First-principles data

YBe2C2 in P-3m1
functional: r2SCAN
unit cell volume: 52.75 Å³
number of formula units Z: 1
volume per atom: 10.55 Å³

BaSrHf₂O₆ in I-42m
functional: HSE06
unit cell volume: 282.6 Å³
number of formula units Z: 2

Li<sub>2</sub>AgAl<sub>3</sub>Te<sub>6</sub> in P31m
functional: LAK
unit cell volume (Z = 1): 334.4 Å³

rhodium vanadate in P4<sub>3</sub>
functional: HSE06
unit cell volume: 249.4 Å³
number of atoms in the cell: 24

Mg<sub>4</sub>MnO<sub>5</sub> in I4/m
functional: r²SCAN+U
unit cell volume (20 atoms): 193.6 Å³

Ni<sub>2</sub>AgSn in Fm-3m
functional: LDA
unit cell volume (Z = 4): 220.0 Å³

LaCuPt<sub>2</sub>Zn<sub>2</sub> in Cccm
functional: SevenNet-0 (machine-learned potential)
unit cell volume: 428.7 Å³
number of formula units Z: 4

W3TaSi8 in Cmmm
functional: MACE-MPA-0 (machine-learned potential)
unit cell volume (24 atoms): 328.9 Å³
volume per atom: 13.71 Å³